DFT results

When trigonal CrO6PmW (P-31c) is calculated with r2SCAN+U, the basal-plane hole effective mass is 7.8 m0 and the c-axis hole effective mass is 4.0 m0.

We ran DFT (r2SCAN) on BaCa(SO4)2 (P-3m1) and found that its basal-plane hole effective mass is 1.9 m0.

When hexagonal AlCs6K3Sb4 (P6_3/mmc) is calculated with r2SCAN+rVV10, the basal-plane hole effective mass is 1.8 m0 and the c-axis hole effective mass is 1.3 m0.